Computed values

L12 TmIn3 / PBEsol / unit cell volume 93.08 Å³ / number of atoms in the cell 4 / volume per atom 23.27 Å³
YAsTe (space group P4/nmm) / r²SCAN / unit cell volume (Z = 2) 151.5 Å³
ScSCl (space group #187) / CHGNet 0.3.0+D3(BJ) (machine-learned potential) / unit cell volume (Z = 1) 78.22 Å³ / volume per atom 26.07 Å³
NiPtCu6 (space group #225) / vdW-DF-cx / unit-cell volume 378.4 Å³ / number of atoms in the cell 32 / volume per atom 11.82 Å³
Na2BeH4 (space group P21/m) / r²SCAN / cell volume 162.7 Å³ / number of atoms in the cell 14
HgPb3Te4 (space group #221) / LDA / unit cell volume 248.1 Å³ / number of formula units Z 1
WMn2 (space group #227) / PBEsol / unit cell volume (24 atoms) 288.5 Å³
WTeSe (space group #58) / r²SCAN / conventional cell volume (12 atoms) 294.2 Å³
Ba2CoAgN2 (space group #47) / HSE06 / cell volume V 124.6 Å³ / number of formula units Z 1
AuCoIn2Sn6 (space group C2) / PBE / conventional cell volume 496.8 Å³ / number of formula units Z 2
BiSbSe3 (space group Cm) / PBE+D3(BJ) / unit cell volume 535.7 Å³ / number of formula units Z 4 / volume per atom 26.79 Å³
stannite Cu2CdGeTe4 / N12 / cell volume V (16 atoms) 452.9 Å³ / volume per atom 28.31 Å³